DFT results

Crystal, Space group, Functional, net moment of the non-4f electrons [μB per formula unit]
Cr2DySi2, "I4/mmm, no. 139", r²SCAN, 0.00
Nd2Cu(SO4)2(TeO3)2, P-1, r2SCAN+U, 0.00